Simulation summary

formula  space group  method  cell volume [Å³]  number of atoms in the cell  volume per atom [Å³]
SiGe  I-4m2  PET-OMAD-S (machine-learned potential)  66.52  4  16.63